With r2SCAN+rVV10, we obtain for Rb2Na [P6_3/mmc] a unit-cell volume of 433.9 Å³ and a number of atoms in the cell of 6.
With GGA-PBEsol, we obtain for MgSiPAs [I2_12_12_1] a unit-cell volume (16 atoms) of 351.1 Å³.
Calculations on Nb4Se3S5 [Cm] with r2SCAN+D3(BJ) yield a unit-cell volume (24 atoms) of 488.9 Å³ and a volume per atom of 20.37 Å³.
Calculations on Dy2CoTiO6 [P21/c] with r²SCAN yield a unit-cell volume of 225.0 Å³, a number of formula units Z of 2 and a volume per atom of 11.25 Å³.
Calculations on MgGa [P-6m2] with PET-OMAD-S (machine-learned potential) yield a unit-cell volume of 38.25 Å³ and a number of atoms in the cell of 2.
Calculations on CuAg2In [I4/mmm] with optB86b-vdW yield a unit-cell volume of 135.3 Å³, a number of atoms in the cell of 8 and a volume per atom of 16.91 Å³.
With GGA-PBE, we obtain for CuBeAlS3 [C222] a unit-cell volume of 414.7 Å³ and a number of atoms in the cell of 24.
With MS1, we obtain for Mg2AlNO2 [Cmc21] a unit-cell volume (24 atoms) of 275.3 Å³.
Calculations on AlSb [R-3m] with r²SCAN yield a unit-cell volume (hexagonal axes) of 135.5 Å³, a number of atoms in the cell of 6 and a volume per atom of 22.58 Å³.
Calculations on Au2InAl3 [P-4m2] with MS2 yield a unit-cell volume of 115.9 Å³ and a number of formula units Z of 1.
With vdW-DF3-opt1, we obtain for WPtAu [P4/nmm] a unit-cell volume of 96.36 Å³ and a number of formula units Z of 2.
With GGA-PBEsol, we obtain for LaIr5 [P6/mmm] a unit-cell volume of 105.1 Å³, a number of atoms in the cell of 6 and a volume per atom of 17.51 Å³.
With GGA-PBEsol, we obtain for chalcopyrite CuGaSe2 a unit-cell volume of 344.4 Å³ and a number of formula units Z of 4.
Calculations on ZrSiS [P4/nmm] with PET-OMAD-S (machine-learned potential) yield a unit-cell volume of 99.37 Å³, a number of atoms in the cell of 6 and a volume per atom of 16.56 Å³.
Calculations on TaMoRu3Ag3 [P-6m2] with GGA-PBEsol yield a unit-cell volume of 120.2 Å³ and a number of atoms in the cell of 8.
Calculations on La3BiSe2 [P-3m1] with PET-OMat-S (machine-learned potential) yield a unit-cell volume (6 atoms) of 186.6 Å³.
Calculations on WTiGe2Si2 [P4mm] with r²SCAN yield a unit-cell volume (Z = 1) of 87.32 Å³.
Calculations on RbBa2BiO5 [Immm] with GGA-PBEsol yield a unit-cell volume (18 atoms) of 337.5 Å³.
Calculations on GaBP2 [R3m] with PET-MAD-S 1.6+D3(BJ) (machine-learned potential) yield a unit-cell volume (hexagonal axes, 12 atoms) of 186.1 Å³.
With GGA-PBE, we obtain for ScGa2AlO6 [Cm] a unit-cell volume of 215.4 Å³ and a number of atoms in the cell of 20.
Calculations on MoTeS [P6_3mc] with r2SCAN+rVV10 yield a unit-cell volume of 128.1 Å³, a number of atoms in the cell of 6 and a volume per atom of 21.35 Å³.
Calculations on CaMn2O4 marokite with LAK yield a unit-cell volume (28 atoms) of 314.4 Å³.
Calculations on Ti2CAs [P6_3/mmc] with MS-PBEl yield a unit-cell volume (8 atoms) of 106.2 Å³ and a volume per atom of 13.28 Å³.
With GGA-PBEsol, we obtain for LiInGa [Pmma] a unit-cell volume of 227.6 Å³ and a number of formula units Z of 4.